DFT results

## Cd3HgSb4As4 [R3m, No. 160], +4.5% (0001) biaxial strain
r2SCAN-L results
electronic density of states near the Fermi level (within about 0.4 eV): 0.319 states/eV per atom
average in-plane stress (σ_xx + σ_yy)/2 (tensile > 0): 2.259 GPa

## melt-quenched amorphous Si0.65N0.35 (mass density 2.403 g cm⁻³)
r2SCAN+rVV10 results
remark: a learned potential made the glass
Young's modulus (Y): 145.792 GPa
average CN: 3.597
mean bond distance: 2.026 Å
formation energy per atom: -0.473 eV atom⁻¹
pressure (−Tr(σ)/3): -4.273 GPa

## Mg4SnSiO8 [P3m1, No. 156]
TASK results
calculated E_gap: 4.69 eV

## Bi2AsN [P4/mmm, No. 123]
optB88-vdW results
frequency of the lowest Γ-point optical mode (negative values denote imaginary frequencies): -256.4 1/cm

## Ca2MnWO6 [R3], at 300 K
r2SCAN+U results
lattice thermal conductivity along the a axis: 4.0 W/(m·K)
b-direction phonon thermal conductivity k_ph: 4.0 W/(m·K)
phonon thermal conductivity parallel to c: 3.3 W/(m·K)

## SrH2PbO2BrCl [Cm, No. 8]
DFT-r2SCAN results
CBM effective mass: 0.73 mₑ

## amorphous C62B38 at 3.042 g/cm³
r2SCAN+rVV10 results
remark: a learned potential made the glass; the glass is under strong stress
Cahill-Pohl minimum thermal conductivity at 300 K: 1.9 W/(m·K)
Cahill minimum lattice thermal conductivity κ_min at high temperature: 5.3 W/(m·K)
longitudinal speed of sound: 14.8 km s⁻¹
shear wave velocity: 8.71 km s⁻¹

## ScSbN [P4mm, No. 99]
r2SCAN+rVV10 results
magnetic moment per atom: 0.00 μB/atom